CsICl2 in R-3m by optB86b-vdW → cell volume V (hexagonal axes) 413.5 Å³, number of formula units Z 3
Ga$_{12}$Sn$_3$Sb$_6$TeS$_2$ in Fmm2 by MACE-MPA-0+D3(BJ) (machine-learned potential) → cell volume V (96 atoms) 2635 Å³
Ta$_4$MoW$_5$ in P4/mmm by HISS+SOC → cell volume V 164.6 Å³, number of formula units Z 1
copper(I) sulfide in R$\bar{3}$m by PBE+D3 → cell volume V (hexagonal axes, Z = 6) 344.3 Å³